When K3Na2ReO6 [C2/m] is calculated with HSE, the theoretical smallest direct band-gap energy Eg,dir is 3.76 eV, the theoretical Eg (with SOC) is 3.61 eV and the theoretical minimum vertical band gap in the presence of SOC is 3.69 eV.
We ran r²SCAN on La3Co3Al [Cmcm] and found that its average Bader volume per La atom is 24.8 Å^3, its average Bader volume per Co atom is 20.9 Å^3 and its average Bader volume per Al atom is 17.2 Å^3.